Simulation summary

When Cu7Ga11S20 (#16) is calculated with a calculation of effective masses (r²SCAN on HSE06+D3's structure, without spin-orbit coupling) (remark: or more), the highest hole effective mass in any crystal direction is 50 m₀.
When InMg2NaS4 (#65) is calculated with r²SCAN, the highest hole effective mass in any crystal direction is 1.90 m₀, the splitting between the top two valence bands at the VBM is 0.46 eV, the minimum direct CB1–CB2 splitting near the CBM is 0.74 eV, the minimum splitting between the top two valence bands near the VBM is 0.04 eV, the energy of the lowest opposite-spin conduction state above the conduction band minimum is 0.00 eV and the depth of the highest opposite-spin valence state below the valence band maximum is 0.00 eV.
We ran r²SCAN on As2O21Tl12V4 (#162) and found that its highest hole effective mass in any crystal direction is 1.38 m₀, its splitting between the top two valence bands at the VBM is 0.20 eV, its minimum energy separation to the next conduction band for states near the CBM is 0.00 eV, its minimum splitting between the top two valence bands near the VBM is 0.11 eV, its energy of the lowest opposite-spin conduction state above the conduction band minimum is 0.00 eV and its depth of the highest opposite-spin valence state below the valence band maximum is 0.00 eV.
When Li3BN2 (P42/mnm) is calculated with a calculation of effective masses (r²SCAN on HSE06's structure, without spin-orbit coupling) (remark: or more), the highest hole effective mass in any crystal direction is 50 m₀.
We ran r²SCAN+rVV10 on AgAlCd2Te4 (#121) and found that its highest hole effective mass in any crystal direction is 0.76 m₀, its splitting between the top two valence bands at the VBM is 0.10 eV, its minimum energy separation to the next conduction band for states near the CBM is 1.08 eV, its minimum splitting between the top two valence bands near the VBM is 0.04 eV, its energy of the lowest opposite-spin conduction state above the conduction band minimum is 0.00 eV and its depth of the highest opposite-spin valence state below the valence band maximum is 0.00 eV.
When CdH4MgO4 (#164) is calculated with r²SCAN+rVV10 (remark: or more), the highest hole effective mass in any crystal direction is 50 m₀.
We ran r²SCAN on SrBi2Ta2O9 (I4/mmm) and found that its highest hole effective mass in any crystal direction is 9.34 m₀, its splitting between the top two valence bands at the VBM is 0.07 eV, its minimum energy separation to the next conduction band for states near the CBM is 0.00 eV and its minimum splitting between the top two valence bands near the VBM is 0.00 eV.
We ran r²SCAN+rVV10 on O6TeZn3 (#146) and found that its highest hole effective mass in any crystal direction is 6.58 m₀, its splitting between the top two valence bands at the VBM is 0.11 eV, its minimum energy separation to the next conduction band for states near the CBM is 4.30 eV, its minimum splitting between the top two valence bands near the VBM is 0.00 eV, its energy of the lowest opposite-spin conduction state above the conduction band minimum is 0.00 eV and its depth of the highest opposite-spin valence state below the valence band maximum is 0.00 eV.